Computed values

| Crystal | Symmetry | System | Functional | Remark | Maximum S²σ/τ at 300 K [×10¹⁰ W/(m K² s)] | Maximum S²σ/τ at 600 K [×10¹⁰ W/(m K² s)] | Maximum S²σ/τ at 900 K [×10¹⁰ W/(m K² s)] |
|---|---|---|---|---|---|---|---|
| C6H12O14P2Zn | #2 | valence-band holes | r2SCAN with spin–orbit coupling | The holes are so heavy that they may hop rather than move in bands, which the calculation assumes | 5.1 | 5.5 | 4.5 |